Calculated properties

- HfTiCN (P3m1): PET-OMAD-S (machine-learned potential) unit cell volume 44.60 Å³, number of atoms in the cell 4
- Pb2SeTe (P3m1): DFT (r2SCAN) unit cell volume 160.2 Å³, number of atoms in the cell 4, volume per atom 40.06 Å³
- In2PAs (Pmn21): DFT (r2SCAN) unit cell volume 216.6 Å³, number of atoms in the cell 8
- LiHSbNbO6 (R3): DFT (r2SCAN) unit cell volume (hexagonal axes, Z = 3) 286.8 Å³
- ScWTcRu (F-43m): DFT (r2SCAN) unit cell volume 247.2 Å³, number of formula units Z 4
- Fr2KLaI6 (Fm-3m): rev-vdW-DF2 unit cell volume 2101 Å³, number of formula units Z 4
- NbNi (P4/nmm): r2SCAN+rVV10 unit cell volume (4 atoms) 57.05 Å³, volume per atom 14.26 Å³
- TaP (I4<sub>1</sub>md): TM unit cell volume 124.0 Å³, number of atoms in the cell 8
- ZrHfTiO (Immm): vdW-DF2 unit cell volume (16 atoms) 272.5 Å³
- RbAgC<sub>2</sub> (P4/mmm): rSCAN unit cell volume 106.7 Å³, number of formula units Z 1
- HfPo (P6<sub>3</sub>/mmc): PET-MAD-S 1.6 (machine-learned potential) unit cell volume (4 atoms) 101.0 Å³
- HfGe (P6<sub>3</sub>/mmc): DFT (PBEsol) (remark: doubtful: two programs disagree under PBEsol) unit cell volume (4 atoms) 81.38 Å³, volume per atom 20.34 Å³
- PbCu16Be7Ge7SiTe32 (P1): HSEsol unit cell volume (Z = 1) 1620 Å³
- GeSi3 (Fmm2): RPBE unit cell volume (16 atoms) 367.0 Å³
- TiV<sub>2</sub>O<sub>7</sub> (Pa-3): DFT (r2SCAN) unit cell volume (40 atoms) 628.8 Å³
- NaAlS<sub>2</sub> (I-42d): DFT (r2SCAN) unit cell volume 360.3 Å³, number of atoms in the cell 16, volume per atom 22.52 Å³
- Sm3Ni4Ge4 (I-43m): DFT (PBE) unit cell volume (Z = 2) 399.3 Å³
- SbSeI (P3m1): DFT (LDA) unit cell volume 91.36 Å³, number of atoms in the cell 3, volume per atom 30.45 Å³
- TiCuAl2 (R3m): EAM (force field) unit cell volume (hexagonal axes, Z = 3) 191.1 Å³, volume per atom 15.92 Å³
- VWMoPd (P4/nmm): DFT (r2SCAN) unit cell volume 119.7 Å³, number of atoms in the cell 8, volume per atom 14.96 Å³
- Ge<sub>3</sub>As<sub>4</sub> (P-43m): mBEEF unit cell volume (Z = 1) 159.5 Å³
- CsCdSb (P-6m2): HSEsol unit cell volume (3 atoms) 117.7 Å³, volume per atom 39.23 Å³
- La<sub>3</sub>Pt<sub>2</sub>In<sub>3</sub> (P-62m): DFT (PBEsol) unit cell volume (8 atoms) 203.8 Å³
- PdNiGe<sub>2</sub> (P2<sub>1</sub>/m): SevenNet-l3i5 (machine-learned potential) unit cell volume (8 atoms) 122.0 Å³
- In<sub>4</sub>As<sub>3</sub>Sb (R3m): GFN1-xTB (tight binding) unit cell volume (hexagonal axes) 712.9 Å³, number of formula units Z 3
- ScBiO<sub>4</sub> (Cmmm): DFT (r2SCAN) unit cell volume 154.6 Å³, number of formula units Z 2
- Ti<sub>4</sub>SiN<sub>3</sub> (P6<sub>3</sub>/mmc): DFT (r2SCAN) unit cell volume 174.2 Å³, number of formula units Z 2
- In<sub>3</sub>GaN<sub>3</sub>Sb (R3m): MACE-MPA-0 (machine-learned potential) unit cell volume (hexagonal axes, Z = 3) 448.9 Å³
- B<sub>2</sub>GaAl<sub>2</sub>N<sub>5</sub> (I-4m2): DFT (r2SCAN) unit cell volume (Z = 2) 173.1 Å³, volume per atom 8.654 Å³
- rock-salt MgS (Fm-3m): DFT (r2SCAN) unit cell volume 140.9 Å³, number of atoms in the cell 8, volume per atom 17.61 Å³
- YPd<sub>2</sub>As<sub>2</sub> (I4/mmm): DFT (PBE) unit cell volume 188.8 Å³, number of formula units Z 2
- Co<sub>3</sub>RhPt<sub>2</sub>Al<sub>8</sub> (Cm): DFT (PBEsol) unit cell volume 384.4 Å³, number of formula units Z 2